Calculated properties

r²SCAN run on Ca1 Eu3 Mg1 Te5 (R3m) finished: cell volume (hexagonal axes) = 989.7 Å³, number of atoms in the cell = 30
GGA-PBEsol run on rutile MoO2 (P42/mnm) finished: unit cell volume (Z = 2) = 67.53 Å³
r2SCAN+U run on Cu1 F8 Ni2 Sr1 (Cmmm) finished: cell volume (24 atoms) = 315.1 Å³
GGA-PBE run on ScLuSe3 (R-3c) finished: unit cell volume (hexagonal axes, Z = 6) = 815.2 Å³, volume per atom = 27.17 Å³
SevenNet-0 (machine-learned potential) run on O2 Pb1 Sn1 Zn6 (Fm-3m) finished: cell volume = 667.8 Å³, number of atoms in the cell = 40
r²SCAN run on Ag1 I1 (P3m1) finished: unit-cell volume = 130.9 Å³, number of formula units Z = 2, volume per atom = 32.72 Å³
r²SCAN run on B64 Hf15 La1 Mg15 V1 (P6/mmm) finished: unit-cell volume (96 atoms) = 955.2 Å³
LDA+SOC run on Ba2PoTe (P4/mmm) finished: unit cell volume = 167.7 Å³, number of atoms in the cell = 4
GFN1-xTB (tight binding) run on Ag7Cd (Cmmm) finished: unit cell volume (Z = 2) = 300.4 Å³
r²SCAN run on chalcopyrite CuGaTe2 (I-42d) finished: unit cell volume = 437.3 Å³, number of atoms in the cell = 16
B3LYP run on Ni3Ti-type TiPd3 finished: unit cell volume (16 atoms) = 245.8 Å³, volume per atom = 15.36 Å³
r²SCAN run on Ir1 Si1 Zr1 (Pnma) finished: unit cell volume (Z = 4) = 192.4 Å³